First-principles data

monoclinic Ba2Pt(OH)2S2 [C2/m]
functional: r2SCAN
unit cell volume: 341.1 Å³
number of formula units Z: 2

AuCl3 [P21/c]
functional: PET-MAD-S 1.6+D3(BJ) (machine-learned potential)
unit cell volume: 408.9 Å³
number of atoms in the cell: 16

Li2Si5O11 [C2]
functional: r2SCAN+rVV10
unit cell volume: 969.1 Å³
number of formula units Z: 4

olivine Li2ZnBr4
functional: r2SCAN
unit cell volume (28 atoms): 693.0 Å³

Ba2ZrTiS6 [Fm-3m]
functional: PBEsol
unit cell volume: 920.5 Å³
number of atoms in the cell: 40

orthorhombic Mg3Cd2O5 [Immm]
functional: PBEsol
unit cell volume: 217.3 Å³
number of formula units Z: 2

cubic Mg4AgAu3 [Im-3m]
functional: SevenNet-l3i5 (machine-learned potential)
unit cell volume: 290.8 Å³
number of atoms in the cell: 16
volume per atom: 18.18 Å³

orthorhombic KI [Cmcm]
functional: r2SCAN
unit cell volume: 336.4 Å³
number of atoms in the cell: 8
volume per atom: 42.05 Å³

tetragonal BiOCl [P4/nmm]
functional: PBE+D3(BJ)
unit cell volume: 111.9 Å³
number of formula units Z: 2

GeSi2N4 [P21/m]
functional: r2SCAN+rVV10
unit cell volume (14 atoms): 153.6 Å³

tetragonal TaMo2C2 [P4/mbm]
functional: PBEsol
unit cell volume: 111.7 Å³
number of atoms in the cell: 10

trigonal InGa2PSb2 [P3m1]
functional: PBEsol
unit cell volume (6 atoms): 165.3 Å³

rhombohedral ordered LaAs0.5P0.5 [R-3m]
functional: r2SCAN+rVV10
unit cell volume (hexagonal axes, 12 atoms): 342.6 Å³

trigonal TaZrC [P31m]
functional: SevenNet-0 (machine-learned potential)
unit cell volume: 137.4 Å³
number of formula units Z: 3
volume per atom: 15.27 Å³

Pt2Te3 [P63/mmc]
functional: LDA
unit cell volume: 225.1 Å³
number of formula units Z: 2

triclinic LiCu15Cd8Si8Se24S8 [P1]
functional: r2SCANh
unit cell volume: 1380 Å³
number of atoms in the cell: 64
volume per atom: 21.56 Å³

orthorhombic AgCu2PS4 [Pmn21]
functional: PBEsol+D3
unit cell volume (16 atoms): 279.3 Å³

trigonal Zr30NiIn4CBi18 [P31m]
functional: r2SCAN
unit cell volume (Z = 1): 1223 Å³
volume per atom: 22.64 Å³

trigonal Al5BP6 [P3m1]
functional: MACE-MPA-0 (machine-learned potential)
unit cell volume (12 atoms): 232.5 Å³

monoclinic SiO2 [C2/m]
functional: r2SCAN
unit cell volume (Z = 32): 1897 Å³

tetragonal K2MgSnSe2S2 [P-421m]
functional: PBEsol
unit cell volume (16 atoms): 412.6 Å³

trigonal GeSe2 [P-3m1]
functional: LDA
unit cell volume (Z = 1): 63.78 Å³

orthorhombic InGa4Sb5 [Imm2]
functional: HSE06
unit cell volume: 600.6 Å³
number of formula units Z: 2
volume per atom: 30.03 Å³

trigonal MnFe3Si2 [P-3m1]
functional: r2SCAN
unit cell volume: 70.62 Å³
number of formula units Z: 1

AlSb [F-43m]
functional: PBE
unit cell volume (Z = 4): 240.4 Å³

orthorhombic MgCa3O4 [Pmmm]
functional: PBEsol
unit cell volume: 101.1 Å³
number of formula units Z: 1

wurtzite HgS
functional: LDA
unit cell volume: 98.59 Å³
number of formula units Z: 2
volume per atom: 24.65 Å³

Ge(TeO3)2 [P21]
functional: PBE
unit cell volume: 272.0 Å³
number of atoms in the cell: 18

hexagonal Sc3Zn4SnSi [P-6]
functional: r2SCAN
unit cell volume (9 atoms): 159.0 Å³
volume per atom: 17.66 Å³

orthorhombic LiCoF4 [Cmmm]
functional: r2SCAN+U
unit cell volume (12 atoms): 125.8 Å³

tetragonal HfZrNb2O8 [I-42m]
functional: MACE-MPA-0 (machine-learned potential)
unit cell volume: 268.3 Å³
number of formula units Z: 2

monoclinic CsRbLi4Br6 [C2/m]
functional: PBE
unit cell volume (24 atoms): 705.9 Å³
volume per atom: 29.41 Å³